{"compound": "rhombohedral indium gallium oxide InGaO2", "space_group": "R-3m", "method": "r2SCAN", "K0 [GPa]": 156}
{"compound": "VHf2SSe5", "space_group": "Cm", "method": "LDA", "density of states N(E) averaged over approximately EF ± 0.2 eV [states/eV per atom]": 0.529, "near-EF spin polarization [%]": 80.15, "maximum site-projected spin moment [μB]": 1.071}
{"compound": "fluorite-type AuAl2", "method": "LDA", "density of states N(E) averaged over approximately EF ± 0.2 eV [states/eV per atom]": 0.302, "average Fermi velocity [10⁵ m/s]": 10.92}
{"compound": "monoclinic ScVO2(SeO3)2", "space_group": "P2_1/c", "system": "point defect v_O, 4e site (0.5, 0.57, 0.97)", "method": "r2SCAN with HSE06 band edges", "ZPL energy for hole capture by the 0 charge state [eV]": 2.33, "dFC (hole capture, initial charge state 0) [eV]": 0.95, "avg. phonon energy (h⁺ capture at q = 0) [meV]": 59, "classical barrier for nonradiative hole capture in charge state 0 [eV]": 0.50, "emission maximum assuming radiative hole capture by a center of charge 0 [eV]": 1.38, "spectral width of the emission at room temperature (h⁺ capture, initial q = 0) [eV]": 0.62}
{"compound": "orthorhombic barium silver iodide Ba4AgI5", "space_group": "Immm", "method": "r2SCAN+rVV10", "average QTAIM atomic volume of Ag [Å^3]": 52.3, "average QTAIM atomic volume of Ba [Å^3]": 31.0, "average QTAIM atomic volume of I [Å^3]": 55.4}
{"compound": "orthorhombic zirconium chromium boride ZrCrB4", "space_group": "Cmmm", "method": "r2SCAN", "remark": "metallic, and in good metals electrons carry most of the heat", "K/μ": 1.10, "compressional wave velocity [km s⁻¹]": 9.79, "shear-wave speed cs [km s⁻¹]": 6.27, "mean sound speed [km s⁻¹]": 6.89, "Debye temperature [K]": 984, "minimum lattice thermal conductivity κ_min [W/mK]": 2.9}
{"compound": "BaLaGe2", "space_group": "Cmcm", "method": "r2SCAN", "abs(CQ) for La [MHz]": 46.2, "La NQR frequency ν_NQR (highest line) [MHz]": 9.82, "EFG Vzz (Ge) [×10²¹ V/m²]": -9.80, "ηQ(Ge)": 0.83, "abs(CQ) for Ge [MHz]": 46.4, "Ge NQR frequency ν_NQR (highest line) [MHz]": 7.29}
{"compound": "NaGe2N3", "space_group": "Cmc21", "method": "r2SCAN", "constant-volume specific heat (Cv, 298 K) [J g⁻¹ K⁻¹]": 0.506}
{"compound": "tetragonal barium tantalum sulfide Ba3Ta2S7", "space_group": "I4/mmm", "method": "r2SCAN", "heat of formation [eV/atom]": -1.84}
{"compound": "tetragonal CdIn2SiAs4 (1 1 0) surface", "space_group": "I-42m", "system": "terminated by As over 2 In, from the bulk band edges", "method": "HSE06", "surface ionization potential [eV]": 5.28}
{"compound": "monoclinic BaCoTeO6", "space_group": "C2", "method": "r2SCAN+U and HSE06", "strongest IR peak position [cm-1]": 434, "intensity of the strongest IR band [km/mol]": 1029, "total infrared absorption intensity [km/mol]": 5422, "highest infrared-active longitudinal optical mode frequency [cm-1]": 720}
{"compound": "Ir (111) on bixbyite-type In2O3 (110)", "method": "r2SCAN+rVV10", "remark": "this method failed a lab check: a work of adhesion's change between two substrates", "work of separation [J/m^2]": 1.75, "work of adhesion Wad (at most 2γ_metal) [J/m^2]": 1.75, "contact angle θ [degrees]": 113}
{"compound": "Y4FeAs4O", "space_group": "R-3m", "method": "r2SCAN+rVV10", "calculated density [g/cm3]": 5.69, "ΔE vs. competing phases [meV atom⁻¹]": 82, "cohesive energy Ec [eV/atom]": 5.55, "density of states at the Fermi energy [per eV per atom]": 0.16}
{"compound": "rhombohedral AlB4P5", "space_group": "R3m", "method": "PBEsol", "density of states N(E) averaged over approximately EF ± 0.2 eV [states/eV per atom]": 0.125}
{"compound": "Tl3Pu2SbSe6", "space_group": "C2/m", "method": "r2SCAN+rVV10 shifted to the HSE06 gap", "computed excess of the optical onset over the energy gap [eV]": 0.09, "direct absorption onset at α = 10 μm⁻¹ [eV]": 2.18, "optical absorption coefficient for vertical transitions at a wavelength of 589 nm [per μm]": 6.3, "ideal solar cell efficiency η (thickness L = 0.5 μm, direct absorption) [%]": 30.0}
{"compound": "tetragonal intermetallic Mg9InBi2", "space_group": "P4/mmm", "method": "r2SCAN", "distance between the nearest magnesium and indium atoms [Å]": 3.11, "smallest magnesium–magnesium separation d_min [Å]": 3.11, "distance between the nearest magnesium and bismuth atoms [Å]": 3.20}